Computed values

r²SCAN with spin–orbit coupling gives holes in TbIr3B2 (P6/mmm) (remark: The undoped crystal's own electrons and holes change the coefficient by 10 μV/K or more up to 10²¹ per cm³ at 300 K, up to 10²¹ at 600 K and up to 10²¹ at 900 K, and the second set's often at heavier doping and lower temperature too. Those values, of which some even have their sign reversed, hang on the overlap, and on giving electrons and holes the same relaxation time. r2SCAN can close a real gap. In the DFT code and without spin-orbit coupling, HSE06 gives these bands no gap) a thermoelectric power (TEP) at 300 K with doping of 1e+18 per cubic centimetre of -11 uV/K, a thermoelectric power (TEP) at 300 K with doping of 1e+19 per cubic centimetre of -11 uV/K, a thermoelectric power (TEP) at 300 K with doping of 1e+20 per cubic centimetre of -11 uV/K and a thermoelectric power (TEP) at 300 K with doping of 1e+21 per cubic centimetre of -9 uV/K.
r²SCAN's bands fitted to HSE06's (with spin-orbit coupling) gives HfSnO3 (R-3) an electronic band gap used (HSE06 hybrid functional, spin-orbit effects included) of 2.90 eV.